cubic AgTeF₆ (Fm3̄m), +2.4% equibiaxial strain in (111); DFT (PBEsol); D(E) averaged from about 0.2 eV below to about 0.2 eV above EF 0.165 states/eV per atom; strain energy Es 1.647 meV/atom; average in-plane stress (tensile positive) 0.572 GPa
tetragonal Hf₃Te₂ (I4/mmm), +1.5% equibiaxial strain in (001); DFT (LDA); D(E) averaged from about 0.2 eV below to about 0.2 eV above EF 0.555 states/eV per atom
orthorhombic RhCu₅Al₆(010) (Cmmm), slab thickness = 12.6 Å; hybrid DFT (HSE06); D(E) averaged from about 0.2 eV below to about 0.2 eV above EF 0.192 states/eV per atom
TaNbC (P3m1), (11-20) surface, 7.8 Å film; MS-B86bl; D(E) averaged from about 0.2 eV below to about 0.2 eV above EF 0.578 states/eV per atom